First-principles data

r2SCAN gives AgSbTe2 (Fd-3m, #227) a unit cell volume of 1813 Å³ and a number of atoms in the cell of 64.
PBE predicts that BaMnAgSb2 (I-4m2, #119) has a unit-cell volume of 277.2 Å³ and a number of atoms in the cell of 10.
r²SCAN+U predicts that BaNp2F11 (Ima2) has a unit cell volume of 1110 Å³ and a number of atoms in the cell of 56.
r²SCANh gives Ba2SeF2 (P-3m1) a unit-cell volume (Z = 1) of 131.3 Å³.
r²SCAN+rVV10 predicts that CsPdGaSe3 (Cmcm, #63) has a cell volume V of 782.6 Å³ and a number of atoms in the cell of 24.
PBEsol gives Mg2Zn2S3Se (P3m1) a cell volume of 173.2 Å³, a number of formula units Z of 1 and a volume per atom of 21.65 Å³.
r²SCAN+D3(BJ)-ATM gives Rb2ZrCl6 (R-3) a cell volume (hexagonal axes) of 775.4 Å³ and a number of atoms in the cell of 27.
PBE gives zinc-blende InSb a cell volume V of 295.7 Å³ and a number of formula units Z of 4.
PBE+D3(BJ) predicts that NbSTe (R3m, #160) has a cell volume (hexagonal axes) of 198.4 Å³ and a number of formula units Z of 3.
MACE-MPA-0 (machine-learned potential) predicts that CaMg (Pm-3m, #221) has a cell volume (Z = 1) of 62.39 Å³ and a volume per atom of 31.20 Å³.
Tersoff (force field) predicts that SiGe (Cm) has a volume of the conventional unit cell of 340.4 Å³ and a number of formula units Z of 8.
r2SCAN predicts that Sc2HfIr3 (P2/m, #10) has a unit cell volume of 101.4 Å³ and a number of formula units Z of 1.
r2SCAN predicts that LiAlSe2 (I-42d, #122) has a unit cell volume of 371.0 Å³, a number of atoms in the cell of 16 and a volume per atom of 23.19 Å³.
PBEsol gives NiSi3 (R3m, #160) a unit cell volume (hexagonal axes, Z = 6) of 355.0 Å³ and a volume per atom of 14.79 Å³.
r2SCAN predicts that TaTe2Se2 (Pma2, #28) has a unit cell volume (Z = 2) of 266.0 Å³.
r2SCAN predicts that SrO (P42/mnm, #136) (remark: doubtful: two programs disagree under PBEsol) has a volume of the unit cell (8 atoms) of 181.8 Å³.
HSEsol predicts that BaGa2SnSe6 (P1, #1) has a cell volume of 274.0 Å³ and a number of formula units Z of 1.
r²SCAN0 predicts that Ba7Ca8ZnO16 (P21, #4) has a volume of the unit cell of 1089 Å³ and a number of atoms in the cell of 64.
PET-MAD-S 1.6 (machine-learned potential) predicts that Sc2AlN3 (P-3m1, #164) has a cell volume of 61.54 Å³ and a number of formula units Z of 1.
PBE predicts that NaAu3Al2 (P6/mmm, #191) has a unit-cell volume of 119.6 Å³ and a number of atoms in the cell of 6.
r2SCAN gives Cu14ZnAs (Amm2) a unit cell volume (Z = 2) of 381.1 Å³.
PBEsol gives CuTlO2 (P-4m2, #115) a conventional cell volume of 56.81 Å³, a number of atoms in the cell of 4 and a volume per atom of 14.20 Å³.
MACE-MPA-0 (machine-learned potential) predicts that PtAu (R-3m, #166) has a unit cell volume (hexagonal axes, 6 atoms) of 100.2 Å³.
r2SCAN predicts that Ti2VO4 (Fdd2, #43) (remark: doubtful) has a unit cell volume (56 atoms) of 571.4 Å³.
PET-OMat-S (machine-learned potential) gives Co5Pt2Cu (P3m1, #156) a volume of the conventional unit cell (8 atoms) of 99.92 Å³.
r²SCAN+rVV10 predicts that CdBrCl (R3m, #160) has a unit cell volume (hexagonal axes, 9 atoms) of 240.4 Å³.
PBEsol gives ZnWO3 (R-3c) a cell volume (hexagonal axes) of 316.1 Å³ and a number of atoms in the cell of 30.
vdW-DF3-opt2 predicts that LaOI (P4/nmm, #129) has a unit-cell volume of 155.2 Å³, a number of formula units Z of 2 and a volume per atom of 25.86 Å³.
CHGNet 0.3.0 (machine-learned potential) gives Ca6CoNiTi2O12 (R32) a volume of the unit cell (hexagonal axes, Z = 3) of 810.1 Å³.
r2SCAN gives Mg2Sb2O7 (C2/m, #12) a conventional cell volume of 299.5 Å³, a number of formula units Z of 2 and a volume per atom of 13.61 Å³.
HSE06 predicts that KZnBi (P63/mmc, #194) has a conventional cell volume of 204.5 Å³ and a number of formula units Z of 2.
mBEEF predicts that vacancy-ordered double perovskite Cs2SnCl6 has a unit cell volume (Z = 4) of 1206 Å³ and a volume per atom of 33.49 Å³.